{"compound": "Hf2Pt4Sb4Ti", "space_group": "I-42m", "system": "temperature: 300 K", "method": "DFT (r2SCAN)", "frequency below which heat is carried in 100 nm grains (50%) [cm-1]": 57, "frequency below which heat is carried in 100 nm grains (90%) [cm-1]": 123}
{"compound": "CoF6Pt", "space_group": "P-31c", "system": "temperature: 600 K", "method": "r2SCAN+U", "frequency below which heat is carried in 100 nm grains (50%) [cm-1]": 62, "frequency below which heat is carried in 100 nm grains (90%) [cm-1]": 173}
{"compound": "Ba2CuO2Se", "space_group": "P4/mmm", "system": "temperature: 300 K", "method": "DFT (r2SCAN)", "frequency below which heat is carried in 100 nm grains (50%) [cm-1]": 79, "frequency below which heat is carried in 100 nm grains (90%) [cm-1]": 240}
{"compound": "CN2O2Y2", "space_group": "P-3m1", "system": "temperature: 600 K", "method": "DFT (r2SCAN)", "frequency below which heat is carried in 100 nm grains (50%) [cm-1]": 110, "frequency below which heat is carried in 100 nm grains (90%) [cm-1]": 213}
{"compound": "orthorhombic BaNb2O6", "space_group": "C2221", "system": "temperature: 300 K", "method": "DFT (r2SCAN)", "frequency below which heat is carried in 100 nm grains (50%) [cm-1]": 57, "frequency below which heat is carried in 100 nm grains (90%) [cm-1]": 339}
{"compound": "KScSeTe", "space_group": "R3m", "system": "temperature: 300 K", "method": "r2SCAN+rVV10", "frequency below which heat is carried in 100 nm grains (50%) [cm-1]": 72, "frequency below which heat is carried in 100 nm grains (90%) [cm-1]": 155}
{"compound": "Ba2InSe5Tm", "space_group": "Cmc21", "system": "temperature: 600 K", "method": "r2SCAN+rVV10", "frequency below which heat is carried in 100 nm grains (50%) [cm-1]": 40, "frequency below which heat is carried in 100 nm grains (90%) [cm-1]": 97}
{"compound": "thiospinel Cr2MgS4", "system": "temperature: 300 K", "method": "DFT (r2SCAN)", "frequency below which heat is carried in 100 nm grains (50%) [cm-1]": 95, "frequency below which heat is carried in 100 nm grains (90%) [cm-1]": 235}
{"compound": "Mg6NiO8", "space_group": "Fm-3m", "system": "temperature: 600 K", "method": "r2SCAN+U", "frequency below which heat is carried in 100 nm grains (50%) [cm-1]": 165, "frequency below which heat is carried in 100 nm grains (90%) [cm-1]": 439}
{"compound": "Ba3FeO7Sb", "space_group": "I4mm", "system": "temperature: 300 K", "method": "r2SCAN+U", "frequency below which heat is carried in 100 nm grains (50%) [cm-1]": 77, "frequency below which heat is carried in 100 nm grains (90%) [cm-1]": 300}
{"compound": "Co4MnSe8", "space_group": "F-43m", "system": "temperature: 600 K", "method": "DFT (r2SCAN)", "frequency below which heat is carried in 100 nm grains (50%) [cm-1]": 49, "frequency below which heat is carried in 100 nm grains (90%) [cm-1]": 105}
{"compound": "CuO8P2Zn2", "space_group": "P-1", "system": "temperature: 600 K", "method": "DFT (r2SCAN)", "frequency below which heat is carried in 100 nm grains (50%) [cm-1]": 75, "frequency below which heat is carried in 100 nm grains (90%) [cm-1]": 220}